Simulation summary

compound & symmetry & case & functional & result \\
\hline
chalcopyrite AgGaS2 & I-42d & Ag 3d core level, reference: silver, in space group 225 & DFT (r2SCAN) & electron binding energy with the valence band edge Ev taken as zero 367.26 eV; chemical shift of the core level -1.04 eV; initial-state component of the XPS chemical shift -2.02 eV; core-hole screening contribution to the binding energy shift 0.98 eV \\
Ba3MgRuIrO9 & P-3m1 & Ru 3d level, reference: ruthenium, in space group 194 & DFT (r2SCAN) & electron binding energy with the valence band edge Ev taken as zero 282.04 eV; initial-state component of the XPS chemical shift 1.93 eV \\
Ca3Cu2O5 & Immm & O 1s level & hybrid DFT (HSE06) & electron binding energy with the valence band edge Ev taken as zero 526.91 eV \\
Sr2SnO4 & P42/ncm & Sr 3d5/2 level & hybrid DFT (HSE06) & electron binding energy with the valence band edge Ev taken as zero 129.52 eV \\
Y3SbO7 & Cmcm & O 1s level & hybrid DFT (HSE06) & electron binding energy with the valence band edge Ev taken as zero 526.78 eV \\
YAl3N4 & Cm & Y 3d core level, reference: yttrium, in space group 194 & DFT (r2SCAN) & electron binding energy with the valence band edge Ev taken as zero 153.99 eV; chemical shift of the core level -1.81 eV; initial-state component of the XPS chemical shift -3.70 eV; core-hole screening contribution to the binding energy shift 1.89 eV \\
Ba3W2O9 & R-3c & W 4f7/2 core level & hybrid DFT (HSE06) & electron binding energy with the valence band edge Ev taken as zero 32.31 eV \\
GaAl3O6 & R-3 & Ga 2p level, reference: gallium, in space group 64 & DFT (r2SCAN) & electron binding energy with the valence band edge Ev taken as zero 1115.27 eV; chemical shift of the core level -1.13 eV; initial-state component of the XPS chemical shift -3.52 eV; core-hole screening contribution to the binding energy shift 2.39 eV \\
MgZnSe2 & P-4m2 & Se 3d core level, reference: 2H-NbSe2, in space group 194 & DFT (r2SCAN) & electron binding energy with the valence band edge Ev taken as zero 52.98 eV; chemical shift of the core level -0.12 eV; initial-state component of the XPS chemical shift -1.16 eV; core-hole screening contribution to the binding energy shift 1.05 eV \\
CdI2-type SnSe2 & - & Se 3d5/2 level & hybrid DFT (HSE06) & electron binding energy with the valence band edge Ev taken as zero 52.07 eV \\
CrVO4-type FePO4 & - & P 2p3/2 level & hybrid DFT (HSE06) & electron binding energy with the valence band edge Ev taken as zero 129.96 eV \\
thortveitite-type In2Ge2O7 & - & Ge 3d level, reference: germanium, in space group 227 & DFT (r2SCAN) & electron binding energy with the valence band edge Ev taken as zero 28.29 eV; chemical shift of the core level -1.07 eV; initial-state component of the XPS chemical shift -2.21 eV; core-hole screening contribution to the binding energy shift 1.14 eV \\
hexagonal delafossite CuScO2 & - & Sc 2p level, reference: scandium, in space group 194 & DFT (r2SCAN) & electron binding energy with the valence band edge Ev taken as zero 399.74 eV; chemical shift of the core level 1.44 eV; initial-state component of the XPS chemical shift -0.73 eV; core-hole screening contribution to the binding energy shift 2.17 eV \\
TlAgTeO3 & Iba2 & Tl 4f core level, reference: thallium, in space group 194 & DFT (r2SCAN) & electron binding energy with the valence band edge Ev taken as zero 116.99 eV; chemical shift of the core level -0.81 eV; initial-state component of the XPS chemical shift -2.11 eV; core-hole screening contribution to the binding energy shift 1.30 eV \\
AgTa(PO4)2 & C2/m & Ag 3d level, reference: silver, in space group 225 & DFT (r2SCAN) & electron binding energy with the valence band edge Ev taken as zero 366.99 eV; chemical shift of the core level -1.31 eV; initial-state component of the XPS chemical shift -3.55 eV; core-hole screening contribution to the binding energy shift 2.24 eV \\
Bi2Si3O9 & P63/m & Si 2p level, reference: silicon, in space group 227 & DFT (r2SCAN) & electron binding energy with the valence band edge Ev taken as zero 99.92 eV; chemical shift of the core level 1.13 eV; initial-state component of the XPS chemical shift -0.98 eV; core-hole screening contribution to the binding energy shift 2.10 eV \\